Computed values

CrAuZn2 intermetallic (P4/mmm) by LDA (VWN) (remark: not the ground state) => magnetic moment 3.09 μB/formula unit